Simulation summary

Task: estimate the DFT-HSE06 result for Ir2ThGe2 (space group P4/nmm, No. 129) (remark: doubtful: it includes the strain energy of another functional's geometry).
Answer: formation energy from the elements -0.99 eV atom⁻¹

Q: What does r2SCAN+U shifted to the HSE06 gap give for Ca3Fe3(AsO4)4 (space group P21/c)?
A: The index of refraction at 589 nm along a principal axis tilted 13° from a is 1.79, the refractive index along the b axis at 589 nm is 1.80 and the 589 nm refractive index for polarization 13° off the c-axis is 1.81.

Q: What does r2SCAN with HSE06's shift give for amorphous 58.2HfO2-26.2La2O3-15.6Sc2O3 (mol%) (remark: a learned potential made the glass)?
A: The theoretical band gap energy by the Tauc method is 5.435 eV and the n (λ = 633 nm) is 2.065.

Task: estimate the DFT-r2SCAN result for Sc2PdGa (space group P4/mmm).
Answer: nearest-neighbour Sc–Ga distance 2.88 Å and nearest-neighbour Sc–Pd distance 2.88 Å

Task: estimate the r2SCAN with HSE06 band edges result for a Ti_Zr center in Ti2ZrPb3O9 (space group Cm, No. 8) (under the most favorable growth conditions for the defect) (remark: further charges may be stable; Its formation energy is below zero at every Fermi level, so either the crystal takes up this defect in bulk, or a competing phase that would limit it isn't listed).
Answer: E_f(q = -2, EF = E_VBM) 6.92 eV

Q: What does DFT-r2SCAN give for AgSc2YO (space group P4/mmm, No. 123)?
A: The Re εr at 633 nm wavelength is 2.3 and the imaginary part of the dielectric function at 633 nm is 15.

Task: estimate the DFT-r2SCAN result for PdLaSrGe2 (space group C2/m, No. 12).
Answer: Sr-site Vzz -2.26 ×10²¹ V/m², EFG asymmetry parameter η at the Sr site 0.06, Sr NQCC (absolute value) 16.6 MHz, max. NQR freq. (Sr) 2.77 MHz, La-site Vzz -3.73 ×10²¹ V/m² and EFG asymmetry parameter η at the La site 0.93

Task: estimate the DFT-r2SCAN result for a (102)-oriented surface of CuBO4H4Cl (space group P4/n, No. 85) (terminated by a half layer of H over O (out of OH), a half layer of Cu2O2H2Cl2, H (out of OH), BO, O, a half layer of H and 2 H, from the bulk band edges).
Answer: surface EA 4.98 eV

Q: What does r2SCAN+rVV10 shifted to the HSE06 gap give for Tm2HoCs3Se6 (space group C2/m, No. 12)?
A: The long-wavelength limit of the optical refractive index n∞ is 2.28, the high-frequency relative permittivity is 5.21, the 589 nm refractive index is 2.42, the birefringence in the long-wavelength limit is 0.061, the optical birefringence at 589 nm is 0.084 and the Abbe number (νd) is 12.

Q: What does r2SCAN+U give for CeGdCl3 (space group C2/m)?
A: The cerium 5d occupation number per atom is 1.8, the VBM-referenced center of mass of the occupied Ce 5d partial DOS is -2.23 eV, the cerium 4f occupation number per atom is 1.2, the VBM-referenced center of mass of the occupied Ce 4f partial DOS is -1.29 eV, the gadolinium 5d occupation number per atom is 1.6 and the VBM-referenced center of mass of the occupied Gd 5d partial DOS is -2.88 eV.

Q: What does r2SCAN+SOC give for AgB3O5 (space group Pna21)?
A: The valence-band spin splitting is 0.00 meV and the energy separation of the spin-split conduction bands is 0.00 meV.

Q: What does DFT-r2SCAN give for a neutral H interstitial in CaFeO3 (space group Pnma) (40-atom cell)?
A: The maximum host-atom displacement Δr_max is 0.156 Å.

Q: What does r2SCAN+rVV10 give for Ca3SnSe4 (space group P4/mmm)?
A: The mean on-site force constant Φii of Ca is 75 N/m, the mean on-site force constant Φii of Sn is 55 N/m and the mean on-site force constant Φii of Se is 75 N/m.

Q: What does HSE06+SOC give for electrons in Mg3ZnTe4 (space group P-43m)?
A: The 600 K Seebeck coefficient when doped to 1e+18 carriers per cubic centimeter is -431 uV/K, the 600 K Seebeck coefficient when doped to 1e+19 carriers per cubic centimeter is -243 uV/K and the 600 K Seebeck coefficient when doped to 1e+20 carriers per cubic centimeter is -95 uV/K.

Q: What does DFT (LDA) give for a (10-10)-oriented surface of AlZnPd4Zr2 (space group P-3m1, No. 164) (7.4 Å thick)?
A: The density of electronic states g(E) within roughly 0.2 eV on either side of the Fermi level is 0.612 states/eV per atom.

Q: What does DFT-r2SCAN give for a (001) film of NdTe (about 10 Å thick, with Y for the outermost Nd)?
A: The work function Φ is 2.93 eV.

Q: What does DFT-r2SCAN give for Tb2PtAl4Ge2 (space group I4/mmm)?
A: The mass density is 7.35 g/cm³, the E_hull (compound itself excluded from the hull) is 5 meV per atom and the total density of states (TDOS) at EF is 0.31 per eV per atom.

Task: estimate the DFT-HSE06 result for V2HfSrO8 (space group C2/m, No. 12).
Answer: high-frequency relative permittivity 3.41, optical index n 1.85, double refraction 0.076, normal-incidence reflectance below the band gap 0.089 and electronic polarisability 19.6 Å³ per formula unit

Q: What does DFT-r2SCAN give for AlGaB2O6 (space group C2/c, No. 15)?
A: The theoretical direct band gap is 5.95 eV.

Task: estimate the DFT-r2SCAN result for PtRhMnTi (space group F-43m, No. 216).
Answer: cell volume per atom 14.9 Å^3/atom

Task: estimate the DFT-r2SCAN result for AgNiMg5 (space group P4/mmm, No. 123).
Answer: plasma energy ħω_p 6.72 eV, square root of the mean-square Fermi velocity 8.78 ×10⁵ m/s, ρ0λ product 10.1 ×10⁻¹⁶ Ω m², lowest Drude plasma frequency 6.68 eV, plasma frequency along the direction where it is highest 6.82 eV and figure of merit ρλ along the optimal transport axis 10.0 ×10⁻¹⁶ Ω m²

Q: What does DFT-r2SCAN give for Zr4Sc5 (space group I4/mmm, No. 139)?
A: The shear modulus is 28.9 GPa, the Young's modulus E is 75.3 GPa, the Poisson's ratio (μ) is 0.30, the mass density is 4.54 g/cm³, the bulk modulus −V(∂P/∂V) is 64.0 GPa and the universal anisotropy factor AU is 1.1.

Task: estimate the r2SCAN+rVV10 result for CoAl(110) on MgO(001) (rock salt structure) (remark: this method failed a lab check: a work of adhesion's change between two substrates).
Answer: W_sep 0.71 J/m2, interfacial work of adhesion (bounded above by 2γ of the metal) 0.71 J/m2 and equilibrium contact angle 137 deg

Task: estimate the DFT-r2SCAN result for LaKSe2 (space group P63/mmc, No. 194).
Answer: frequency of the lowest Γ-point optical mode (negative values denote imaginary frequencies) 30.71 cm⁻¹, orientationally averaged electronic relative permittivity εr,∞ 4.787, direction-averaged n(0) 2.188 and linear birefringence (e-ray index minus o-ray index) -0.280

Task: estimate the DFT-r2SCAN result for lithium hexafluoroaurate (space group R-3, No. 148).
Answer: square root of the c-axis mean-square displacement (MSD) of Li at 298 K 0.142 Å, rms displacement of Li perpendicular to c at 298 K 0.145 Å, square root of the c-axis mean-square displacement (MSD) of Au at 298 K 0.097 Å, rms displacement of Au perpendicular to c at 298 K 0.103 Å, square root of the c-axis mean-square displacement (MSD) of F at 298 K 0.136 Å and rms displacement of F perpendicular to c at 298 K 0.134 Å

Task: estimate the r2SCAN+U and HSE06 result for Co3Fe4P6O24 (space group P-1, No. 2).
Answer: static dielectric constant κ 9.6

Q: What does DFT-r2SCAN give for Sn4Zn4La3 (space group Immm, No. 71)?
A: The Fermi-level DOS projected onto La 5d orbitals (per eV per La atom) is 0.78, the Fermi-level DOS projected onto La 4f orbitals (per eV per La atom) is 0.074, the Fermi-level DOS projected onto Zn 3d orbitals (per eV per Zn atom) is 0.008, the Fermi-level DOS projected onto Sn 5s orbitals (per eV per Sn atom) is 0.011 and the Fermi-level DOS projected onto Sn 5p orbitals (per eV per Sn atom) is 0.15.

Task: estimate the DFT-HSE06 result for Ba2CeBe2As4 (space group C2/m).
Answer: theoretical direct band gap 1.21 eV and theoretical band gap with SOC 0.87 eV

Q: What does r2SCAN with HSE06 band edges give for interstitial Pd in vysotskite (PdS) (space group P42/m) (remark: further charges may be stable)?
A: The 0–0 transition energy for electron capture starting from charge state +3 is 0.55 eV, the E_rel (e⁻ capture at q = +3) is 0.26 eV, the peak photon energy emitted if electron capture by the +3 charge state is radiative is 0.29 eV and the luminescence band width at room temperature for capture of an electron by the defect with charge +3 is 0.28 eV.

Task: estimate the DFT-r2SCAN result for Fe5Nb2TaB2 (space group P4/mbm, No. 127).
Answer: boron 2p occupation number per atom 2.7 and occupied B 2p band center relative to the Fermi level -4.21 eV

Task: estimate the DFT-r2SCAN result for NiV3Nb2 (space group R-3m, No. 166).
Answer: shear modulus 74.8 GPa, Young's modulus E 200 GPa, Poisson's ratio (μ) 0.34, mass density 7.60 g/cm³, bulk modulus −V(∂P/∂V) 201 GPa and universal anisotropy factor AU 0.11

Task: estimate the DFT-r2SCAN result for BeCd3Se4 (space group P-43m, No. 215).
Answer: mass density 5.40 g/cm³, E_hull (compound itself excluded from the hull) 41 meV per atom and cohesive energy (E_coh) 2.91 eV atom⁻¹